NdCr₁₉O₄₈ [R3, No. 146] by r2SCAN+U (remark: 4f moments left out; the magnetic order is undecided) -> site magnetic moment (max.) 2.28 μ_B, magnetization 0.03 T, E(lowest non-FM order) − E(FM) -7 meV per magnetic atom
LiNiO₂ [Pmmn, No. 59] by r2SCAN+U -> site magnetic moment (max.) 0.92 μ_B, magnetization 0.00 T, E(lowest non-FM order) − E(FM) -86 meV per magnetic atom